formula; symmetry; theory; result
PtNi4Si10; #166; SevenNet-0 (machine-learned potential); unit cell volume (hexagonal axes, Z = 3) 624.1 Å³
perovskite GdMnO3; -; r2SCAN+U+rVV10; unit cell volume (20 atoms) 230.8 Å³